Calculated properties

alpha-tellurium dioxide, T/K = 300 by r2SCAN meta-GGA => lattice thermal conductivity 3.2 W/(m K), isotopically pure lattice thermal conductivity 3.2 W/(m K), lattice thermal conductivity in 100 nm grains 2.6 W/(m K), lattice thermal diffusivity 1.5 mm²/s, isochoric heat capacity 2.19 MJ/(m³ K), heat capacity weighted anharmonic linewidth percent of frequency 3.2; vs experiment: thermal conductivity 3 W/(m K) (paratellurite, single crystal)
La₈O₈Te₃Se in P4/mmm, tetragonal, T/K = 600 by r2SCAN meta-GGA => lattice thermal conductivity (a) 3.8 W/(m K), lattice thermal conductivity (b) 3.8 W/(m K), lattice thermal conductivity (c) 1.1 W/(m K)
barium magnesium iridium oxide Ba₃MgIr₂O₉ in P-3m1, trigonal, T/K = 600 by r2SCAN meta-GGA (remark: metallic, and in good metals electrons carry most of the heat; the lattice part leaves out scattering by electrons, so may be too high) => lattice thermal conductivity (a) 3.2 W/(m K), lattice thermal conductivity (b) 3.2 W/(m K), lattice thermal conductivity (c) 2.8 W/(m K)
Ca3P2 in Ia-3, at 300 K by r2SCAN+rVV10 => lattice thermal conductivity 4.5 W/(m K), isotopically pure lattice thermal conductivity 4.8 W/(m K), lattice thermal conductivity in 100 nm grains 2.9 W/(m K), lattice thermal diffusivity 3.5 mm²/s, isochoric heat capacity 1.28 MJ/(m³ K), heat capacity weighted anharmonic linewidth percent of frequency 0.96
Al₂Sn(BO₃)₂F₂ in I4₁/amd, tetragonal, T/K = 300 by r2SCAN meta-GGA => lattice thermal conductivity 4.0 W/(m K), isotopically pure lattice thermal conductivity 4.0 W/(m K), lattice thermal conductivity in 100 nm grains 2.6 W/(m K), lattice thermal diffusivity 2.1 mm²/s, isochoric heat capacity 1.88 MJ/(m³ K), heat capacity weighted anharmonic linewidth percent of frequency 1.2
BaMg5Si3 in Cmcm, at 600 K by r2SCAN meta-GGA => lattice thermal conductivity (a) 1.3 W/(m K), lattice thermal conductivity (b) 0.93 W/(m K), lattice thermal conductivity (c) 1.0 W/(m K)
CdO in R3m, at 300 K by r2SCAN meta-GGA => lattice thermal conductivity (a) 11 W/(m K), lattice thermal conductivity (b) 11 W/(m K), lattice thermal conductivity (c) 12 W/(m K)
cadmium sulfide in Pmmn, orthorhombic, T/K = 300 by r2SCAN+rVV10 => lattice thermal conductivity (a) 3.3 W/(m K), lattice thermal conductivity (b) 1.9 W/(m K), lattice thermal conductivity (c) 1.4 W/(m K); vs experiment: CdS (greenockite, P63mc): thermal conductivity 14 W/(m K) (in the basal plane); CdS (phase not stated): thermal conductivity 0.2 W/(cm K) (along c, 300 K, lattice part)